Computed values

r2SCAN+rVV10 run on In2Te3 in Cm, no. 8 finished: electron mass within layers = 0.31 m_e, electron density of states mass = 0.27 m_e, effective density of conduction states at 300 K = 3.4e+18 per cm³, distance to the next conduction band = 0.84 eV, hole mass = 0.48 m_e, hole mass within layers = 0.96 m_e; vs lab value: In2Te3 (F-43m): hole mass = 1.23 m_e (300 K)